Calculated properties

With r2SCAN, we obtain for La3TlC in Pm-3m a conventional cell volume (Z = 1) of 144.2 Å³.
Calculations on Mn<sub>5</sub>Co in Pmmm, no. 47 with MEAM (force field) yield a unit-cell volume (Z = 1) of 73.05 Å³.